Calculated properties

Calculations on Nb3Fe2 (No. 123) with r²SCAN yield an energy above the ground-state hull of 94 meV per atom, a cohesive energy per atom of 5.66 eV/atom, a DOS(EF) of 0.81 per eV per atom, a bare Sommerfeld coefficient of 9.55 mJ/(mol K²) and a crystallographic density Dx of 8.41 g cm⁻³.
Calculations on full-Heusler Fe2TaAl (Fm-3m) with r²SCAN yield a S_vib at 50 K of 3.2 J/(mol K), a S_vib at 100 K of 18.8 J/(mol K), a S_vib at 200 K of 58.8 J/(mol K), a S_vib at 298 K of 91.2 J/(mol K), a S_vib at 600 K of 156.0 J/(mol K) and a S_vib at 1000 K of 206.0 J/(mol K).
Calculations on WAlO4 (No. 12) with r²SCAN yield a lowest zone-centre optic mode frequency (negative when imaginary) of 159.5 cm⁻¹, an isotropically averaged linear thermal expansion coefficient (TEC) at 300 K of 3.591 ×10⁻⁶ K⁻¹, a thermodynamic Grüneisen parameter γth at 300 K of 1.011, a heat capacity Cp at 300 K of 102.36 J/(mol K) and an absolute entropy at 298.15 K of 80.34 J/(mol K).
With r²SCAN, we obtain for VRh (Cmmm) an energy above the ground-state hull of 19 meV per atom, a cohesive energy per atom of 5.48 eV/atom, a DOS(EF) of 0.50 per eV per atom, a bare Sommerfeld coefficient of 2.36 mJ/(mol K²) and a crystallographic density Dx of 9.41 g cm⁻³.
Calculations on LaMnOSe2 (No. 12) with r²SCAN yield a constant-volume heat capacity at 50 K of 37.5 J/(mol K), a constant-volume heat capacity at 100 K of 77.0 J/(mol K), a constant-volume heat capacity at 200 K of 106.0 J/(mol K), a constant-volume heat capacity at 298 K of 115.5 J/(mol K), a constant-volume heat capacity at 600 K of 122.0 J/(mol K) and a constant-volume heat capacity at 1000 K of 124.0 J/(mol K).
With PBEsol+DMFT, we obtain for MoAl4 (No. 87) a linear specific heat coefficient γ of 8.030 mJ/(mol K²).
Calculations on In4Bi3 (No. 148) with r2SCAN+rVV10 yield an energy above the ground-state hull of 63 meV per atom, a cohesive energy per atom of 2.57 eV/atom, a DOS(EF) of 0.44 per eV per atom, a bare Sommerfeld coefficient of 7.21 mJ/(mol K²), a crystallographic density Dx of 8.71 g cm⁻³ and a formation energy with SOC of 0.027 eV/atom.
Calculations on La2CuPdO6 (No. 14) with r²SCAN yield an energy above the ground-state hull of 0.0 meV per atom, a cohesive energy per atom of 5.52 eV/atom, a DOS(EF) of 0.21 per eV per atom, a bare Sommerfeld coefficient of 5.0 mJ/(mol K²) and a crystallographic density Dx of 7.34 g cm⁻³.
With PBEsol+DMFT, we obtain for NbAuZn (No. 63) a linear specific heat coefficient γ of 6.003 mJ/(mol K²).
With r²SCAN, we obtain for NiZr2S4 (No. 227) an energy above the ground-state hull of 65 meV per atom, a cohesive energy per atom of 5.48 eV/atom, a DOS(EF) of 0.22 per eV per atom, a bare Sommerfeld coefficient of 3.64 mJ/(mol K²) and a crystallographic density Dx of 4.50 g cm⁻³.
Calculations on Sr3Ge2Sb4 (No. 14) with r2SCAN, harmonic, at constant volume yield a CV(298 K) from r2SCAN harmonic phonons of 217.8 J/(mol K).
Calculations on Ti4AlC2S (No. 187) with r²SCAN yield an energy above the ground-state hull of 8 meV per atom, a cohesive energy per atom of 6.16 eV/atom, a DOS(EF) of 0.25 per eV per atom, a bare Sommerfeld coefficient of 4.64 mJ/(mol K²) and a crystallographic density Dx of 4.32 g cm⁻³.